Task: estimate the r²SCAN+rVV10 result for Ag2S (space group Pn-3m, No. 224).
Answer: total magnetic moment 0.00 μB per formula unit